crystal, space group, functional, magnetic moment [μB/formula unit]
Ti₂Bi₂S₅, P6̄m2, r²SCAN+D4, 0.00